LaMnSi2 [Cmcm] / DFT (r2SCAN) / work of adhesion at the interface with Al(001) calculated with the r2SCAN functional: 2.33 J/m^2